First-principles data

zircon-type ZrSiO₄, Hᵢ–V_{O} center
functional: r2SCAN
remark: the atom fills the vacancy
binding energy (V_{O}× + Hᵢ• -> (V_{O}-Hᵢ)•, > 0 is attractive): 2.08 eV

Sc₂Ir₅GeB₂ in P4/mbm
functional: r2SCAN
volume-normalised absorption cross-section of a small spherical particle in water over 400–700 nm: 10 μm²/μm³
volume-normalised absorption cross-section of a small spherical particle in water over 700–1350 nm: 5.1 μm²/μm³

Ti₃VB₄ in Cm
functional: r2SCAN
cell parameter a: 6.432 angstrom
cell length b: 6.041 angstrom
lattice parameter c: 4.486 angstrom
mass density: 4.853 g/cc
average nearest-neighbor distance: 2.058 angstrom
β (conventional cell): 111.0 °

HfTi₃Zr₄N₂ in Fmmm
functional: HSE06
softest optical mode frequency at q = 0 (negative if unstable): 88.24 cm⁻¹

Mg3PdIn, (001) film, about 9 Å thick (on the ordered crystal's own axes), with Tl for the outermost In
functional: TM
calculated energy gap: 0.00 eV

Sr2InTaO6 in P21/c, O vacancy, site 4e at 0.33 0.23 0.04
functional: DD-RSH-CAM
remark: further charges may be stable
charge-state transition level (2+/+) referenced to the VBM: 4.06 eV
charge-state transition level (2+/+) under the CBM: 3.18 eV
charge-state transition level (+/0) referenced to the VBM: 4.17 eV
charge-state transition level (+/0) under the CBM: 3.07 eV

Pb3SI3Br in P21/m
functional: r2SCAN+rVV10
minimum Pb–S interatomic distance: 2.68 angstrom
minimum Pb–Br interatomic distance: 3.05 angstrom
minimum Pb–I interatomic distance: 3.18 angstrom

ZnMn₂Te₄ in Fd3̄m
functional: r2SCAN
modulus of rigidity (G): 16 GPa
elastic modulus: 43 GPa

Li₂TbSbS₄ in P2/m
functional: r2SCAN shifted to the HSE06 gap
n(0): 2.79
electronic dielectric constant: 7.81
n at 589 nm: 3.11
static electronic birefringence: 0.189
birefringence at 589 nm: 0.289
direct optical absorption onset E_onset at 1 μm⁻¹: 2.50 eV

Nd₅Co₁₉B₆ in P6/mmm
functional: r2SCAN
⟨q_Bader⟩(Nd): 1.43 e
⟨q_Bader⟩(Co): -0.21 e
⟨q_Bader⟩(B): -0.52 e

NaNiInCl6 in P-31c
functional: r2SCAN+U
VBM-referenced center of mass of the occupied Cl 3p partial DOS: -1.47 eV

SrGa2Te4 in I422, electrons
functional: r2SCAN+SOC
remark: The undoped crystal's own electrons and holes change the coefficient by 10 μV/K or more up to 10¹⁸ per cm³ at 600 K and up to 10¹⁹ at 900 K, and the second set's often at heavier doping and lower temperature too. Those values hang on the gap, and on giving electrons and holes the same relaxation time. r2SCAN usually makes a gap too narrow. HSE06 gives these bands a gap of 0.71 eV
maximum S²σ/τ at room temperature: 1.9 ×10¹⁰ W/(m K² s)
maximum S²σ/τ at 600 K: 5.2 ×10¹⁰ W/(m K² s)
maximum S²σ/τ at 900 K: 9.2 ×10¹⁰ W/(m K² s)

RbCeNiS₃ in Cmcm
functional: r2SCAN+rVV10
calculated energy gap: 0.48 eV

GdMoO₄Cl in C2/m
functional: r2SCAN
bulk-to-shear modulus ratio: 3.58
longitudinal wave velocity: 4.68 km/s
transverse sound velocity: 2.11 km/s
average acoustic velocity: 2.38 km/s
Debye temperature: 272 K
κL,min: 0.73 W m-1 K-1

Ru5Pt3 in Cmm2, neutral Ru vacancy (next to 5 Pt and 7 Ru), 32-atom cell, Ru-rich
functional: HSE06
remark: doubtful: it includes the strain energy of another functional's geometry
defect formation enthalpy ΔHf: 1.14 eV

Ba₃SnS in R3c
functional: r2SCAN
volume per atom: 42.2 A^3/atom

TiCo₂Zn in Fm3̄m
functional: r2SCAN
elastic tensor component C11: 227 GPa
elastic tensor component C12: 107 GPa
elastic tensor component C44: 112 GPa

Pb₃In₂O₅Se in P4/mmm, fixed Ba₃In₂O₅Se cell
functional: PBEsol
elastic tensor component C11: 96.02 GPa
elastic tensor component C12: 96.71 GPa
elastic tensor component C13: 37.62 GPa
elastic tensor component C33: 58.95 GPa
elastic tensor component C44: -282.3 GPa

Rb4Be3O5 in C2/c
functional: HSE06
calculated minimum direct band gap: 4.60 eV
calculated Eg (with SOC): 4.59 eV

Sn₂VO₃(BO₃) in P1̄
functional: r2SCAN+rVV10
mass density: 5.56 g/cc
energy relative to the most stable decomposition products: 24 meV per atom
cohesive energy per atom: 5.72 eV per atom

Y₂MnRuSi₂ in P4̄m2
functional: r2SCAN
ħω_p: 2.80 eV
root-mean-square Fermi velocity: 3.91 ×10⁵ m/s
resistivity–mean free path product (ρλ): 25.5 ×10⁻¹⁶ Ω m²
ħω_p,min: 2.47 eV
maximum plasma frequency: 2.95 eV
ρλ product along the best axis: 22.5 ×10⁻¹⁶ Ω m²

beta-BeO, Li_{Be} defect
functional: r2SCAN with HSE06 band edges
remark: further charges may be stable
zero-phonon line (ZPL) for electron capture at q = 0: 7.20 eV
lattice relaxation energy for electron capture by the 0 charge state: 1.58 eV
⟨ħω⟩ (e⁻ capture, initial q = 0): 98 meV
lower limit on the Huang–Rhys factor for electron capture by a center of charge 0: 16.2
classical barrier for nonradiative electron capture in the 0 charge state: 4.99 eV
emission peak energy for radiative electron capture in charge state 0: 5.62 eV

In₃Se₂ in R3̄m
functional: r2SCAN+rVV10
mass density: 6.33 g/cc
energy relative to the most stable decomposition products: 40 meV per atom
cohesive energy per atom: 3.15 eV per atom
density of states at the Fermi level: 0.24 per eV per atom

Ca₄GeP₄ in P4₂/nmc
functional: r2SCAN+SOC
remark: The undoped crystal's own electrons and holes change the coefficient by 10 μV/K or more up to 10¹⁹ per cm³ at 600 K and up to 10²⁰ at 900 K, and the second set's often at heavier doping and lower temperature too. Those values, of which some even have their sign reversed, hang on the gap, and on giving electrons and holes the same relaxation time. r2SCAN usually makes a gap too narrow. HSE06 gives these bands a gap of 0.79 eV
intrinsic Seebeck coefficient at room temperature with DOS scattering: -627 μV K⁻¹
intrinsic Seebeck coefficient at 600 K with DOS scattering: -360 μV K⁻¹
intrinsic Seebeck coefficient at 900 K with DOS scattering: -268 μV K⁻¹

MgScO(BO₃) in Pnma
functional: r2SCAN
1D u_rms(Mg) at 298 K: 0.075 angstrom
1D u_rms(Sc) at 298 K: 0.068 angstrom
1D u_rms(B) at 298 K: 0.069 angstrom
1D u_rms(O) at 298 K: 0.079 angstrom

Zr4C2SbSe in P-6m2
functional: r2SCAN
Sb 5p electron count per atom (filled states): 3.6
occupied Sb 5p band centre relative to EF: -3.28 eV
Se 4p electron count per atom (filled states): 4.6
occupied Se 4p band centre relative to EF: -4.61 eV

Y2InSbO7 in Imma
functional: r2SCAN
average second-order on-site IFC of Y atoms: 179 N/m
average second-order on-site IFC of In atoms: 291 N/m
average second-order on-site IFC of Sb atoms: 623 N/m
average second-order on-site IFC of O atoms: 209 N/m

FeCu5 in C2/m
functional: r2SCAN
ρλ figure of merit along the worst transport axis: 19.3 ×10⁻¹⁶ Ω m²

Ge
functional: r2SCAN
1D u_rms(Ge) at 0 K: 0.040 angstrom

non-crystalline Ta₀.₄₅Si₀.₄₁Mg₀.₁₄O₁.₁₉₉N₀.₅₉₁
functional: a learned potential
ρ: 5.372 g/cc
number density: 72.894 atoms/nm³
mean cation coordination number: 4.697

CaFe₂Si₂ in I4/mmm, -1% uniaxial deformation along [100]
functional: HSE06
net magnetization: 1.10 μ_B/atom

Sr₃As₂S₆ in C2/c
functional: r2SCAN, without spin-orbit coupling, averaged at 300 K, over all directions
avg. mh*: 0.74 m_e